At the isotropic Eliashberg theory in r2SCAN level, cubic iridium arsenide (Ir₂As) [Fm3̄m, cubic] shows a T_c obtained from the isotropic Eliashberg equations with the r²SCAN functional of 0.0 K.